DFT-r2SCAN run on Ba3Sr9Al4O16F4 (P422, #89), at 600 K finished: cubic-to-harmonic force ratio in percent at classical thermal displacements = 21, Γ_4ph as a percentage of Γ_total for heat-carrying phonons = 21, tunnelling contribution as a percentage of thermal conductivity = 44
r2SCAN+rVV10 run on WMoSe2S2 (P3m1), at 300 K finished: cubic-to-harmonic force ratio in percent at classical thermal displacements = 12, Γ_4ph as a percentage of Γ_total for heat-carrying phonons = 3, tunnelling contribution as a percentage of thermal conductivity = 0.00
DFT-r2SCAN run on CaSnO2S (P4mm, #99), at 600 K finished: cubic-to-harmonic force ratio in percent at classical thermal displacements = 24, Γ_4ph as a percentage of Γ_total for heat-carrying phonons = 10, tunnelling contribution as a percentage of thermal conductivity = 4
r2SCAN+U+rVV10 run on Mn5CrO12 (C2/m, #12), at 600 K finished: cubic-to-harmonic force ratio in percent at classical thermal displacements = 18, Γ_4ph as a percentage of Γ_total for heat-carrying phonons = 9
DFT-r2SCAN run on CaRuO4 (I41/amd, #141), at 300 K finished: cubic-to-harmonic force ratio in percent at classical thermal displacements = 17, Γ_4ph as a percentage of Γ_total for heat-carrying phonons = 19, tunnelling contribution as a percentage of thermal conductivity = 14
r2SCAN+rVV10 run on YPSe3S (P-1), at 300 K finished: cubic-to-harmonic force ratio in percent at classical thermal displacements = 17, Γ_4ph as a percentage of Γ_total for heat-carrying phonons = 8, tunnelling contribution as a percentage of thermal conductivity = 5
DFT-r2SCAN run on calcium hydrogen difluoride (Fddd, #70), at 300 K finished: cubic-to-harmonic force ratio in percent at classical thermal displacements = 24, tunnelling contribution as a percentage of thermal conductivity = 25
r2SCAN+rVV10 run on B2 rubidium chloride, at 300 K finished: cubic-to-harmonic force ratio in percent at classical thermal displacements = 25, Γ_4ph as a percentage of Γ_total for heat-carrying phonons = 24, tunnelling contribution as a percentage of thermal conductivity = 4
DFT-r2SCAN run on AlB2-type manganese diboride, at 600 K finished: cubic-to-harmonic force ratio in percent at classical thermal displacements = 21, Γ_4ph as a percentage of Γ_total for heat-carrying phonons = 18, tunnelling contribution as a percentage of thermal conductivity = 1
DFT-r2SCAN run on olivine Tm2ZnS4, at 600 K finished: cubic-to-harmonic force ratio in percent at classical thermal displacements = 28, Γ_4ph as a percentage of Γ_total for heat-carrying phonons = 13, tunnelling contribution as a percentage of thermal conductivity = 10
r2SCAN+U run on double perovskite Sr2MnMoO6 (P21/c, #14), at 300 K finished: cubic-to-harmonic force ratio in percent at classical thermal displacements = 17, Γ_4ph as a percentage of Γ_total for heat-carrying phonons = 10, tunnelling contribution as a percentage of thermal conductivity = 21
DFT-r2SCAN run on Zr2Ni2AlSb (I-42d, #122), at 300 K finished: cubic-to-harmonic force ratio in percent at classical thermal displacements = 12, Γ_4ph as a percentage of Γ_total for heat-carrying phonons = 3, tunnelling contribution as a percentage of thermal conductivity = 2
r2SCAN+rVV10 run on Sr3GaP3 (Cmce, #64), at 600 K finished: cubic-to-harmonic force ratio in percent at classical thermal displacements = 27, Γ_4ph as a percentage of Γ_total for heat-carrying phonons = 10, tunnelling contribution as a percentage of thermal conductivity = 20
r2SCAN+U+rVV10 run on cobalt bromide (P-3m1, #164), at 300 K finished: cubic-to-harmonic force ratio in percent at classical thermal displacements = 22, Γ_4ph as a percentage of Γ_total for heat-carrying phonons = 8, tunnelling contribution as a percentage of thermal conductivity = 2
DFT-r2SCAN run on Pt5Se4 (P21/c), at 600 K finished: cubic-to-harmonic force ratio in percent at classical thermal displacements = 22, Γ_4ph as a percentage of Γ_total for heat-carrying phonons = 9, tunnelling contribution as a percentage of thermal conductivity = 4
DFT-r2SCAN run on chalcopyrite zinc tin nitride, at 300 K finished: cubic-to-harmonic force ratio in percent at classical thermal displacements = 16, Γ_4ph as a percentage of Γ_total for heat-carrying phonons = 6, tunnelling contribution as a percentage of thermal conductivity = 1